Calculated properties

With r²SCAN, we obtain for the magnesium protactinium oxide MgPa2O6 in Pnnm, #58 an average volume per atom of 15.0 Å^3/atom.

With r²SCAN, we obtain for the potassium cobalt selenide K2Co3Se4 in Fmmm, #69 a convex hull distance ΔE_hull of 72 meV per atom, a cohesive energy E_c of 3.54 eV per atom and a calculated density of 4.57 g/cc.

Calculations on In2BiSbS2 in Cm (-3% uniaxial strain along [010]) with HSE06+D3(BJ) (remark: without LO-TO splitting) yield a highest optical phonon frequency at Γ of 288 cm-1.

With r²SCAN, we obtain for the hafnium niobium germanide Hf3Nb2Ge3 in P63/mcm, #193 a shear modulus G of 71.8 GPa, a Young modulus of 187 GPa, a Poisson ratio of 0.30, a calculated density of 10.8 g/cc, a bulk modulus B of 157 GPa and a universal anisotropy index (5G_V/G_R + K_V/K_R − 6) of 0.73.

Calculations on intermetallic Ru5Al4Sn in P4/mmm, #123 with r²SCAN yield a bulk modulus B of 219 GPa.

Calculations on the (001) facet of Ag4SbPS6 in Cm, #8 with r²SCAN (remark: perhaps lowered by a distortion) yield a surface formation energy of 0.24 J/m².

With r²SCAN, we obtain for the (110) facet of intermetallic MnAl6 in Cmcm, #63 (terminated by Al over 2 Al) a workfunction of 4.14 eV.

Calculations on Y(CO3)2 in I-42d, #122 with r²SCAN yield a magnetisation μ_0M of 0.11 T and a DOS spin polarization at E_F of -100 %.

Experiment gives MgMnSi2O6 (kanoite, P21/c) a density of 3.66 g/cm³. With r²SCAN+U, we obtain for MgMnSi2O6 in C2/c, #15 a convex hull distance ΔE_hull of 33 meV per atom and a calculated density of 3.36 g/cc.

Calculations on the Nd(Bi) defect in NdBi2O4I in P4/mmm, #123 (at the chemical potential limit most favorable to the defect) with r²SCAN with HSE06 band edges (remark: Its formation energy is below zero at every Fermi level, so either the crystal takes up this defect in bulk, or a competing phase that would limit it isn't listed) yield an E_f(q = +2, E_F = E_VBM) of 0.50 eV and an E_f(q = 0, E_F = E_VBM) of -0.14 eV.

Calculations on the (112) surface of Zr3V2CrAs3 in I4/mmm with PBEsol yield a workfunction of 3.72 eV.

With r²SCAN, we obtain for intermetallic MgRh7 in Fm-3m, #225 a ħω_p (intraband, unscreened) of 7.42 eV, a lowest plasmon energy of 8.41 eV, a Q_LSP (−ε′/ε″) at 633 nm of 1.6, an α_s (opaque sample) of 17 %, a visible transmittance T_vis at a film thickness of 10 nm of 16 % and an average interband contribution to Im(ε) in the 800–2500 nm range of 77.